Computed values

Calculations on C<sub>15</sub>H<sub>12</sub>N<sub>4</sub>O (space group #2) with r2SCAN+rVV10 yield a Bader volume averaged over C sites of 9.5 Å^3, a Bader volume averaged over H sites of 5.9 Å^3, a Bader volume averaged over O sites of 13.5 Å^3 and a Bader volume averaged over N sites of 15.2 Å^3.

Calculations on Hf5Bi4 (space group I4/m) with r2SCAN meta-GGA yield a net spin moment of 0.2 Bohr magnetons per atom.